DFT results

Crystal, Symmetry, Functional, 11 component of the elastic stiffness tensor in Voigt notation [GPa], 12 component of the elastic stiffness tensor in Voigt notation [GPa], 13 component of the elastic stiffness tensor in Voigt notation [GPa], 22 component of the elastic stiffness tensor in Voigt notation [GPa], 23 component of the elastic stiffness tensor in Voigt notation [GPa], 33 component of the elastic stiffness tensor in Voigt notation [GPa]
La₄Ga₂N, No. 12, r2SCAN meta-GGA, 63.0, 37.5, 45.7, 77.4, 44.8, 87.4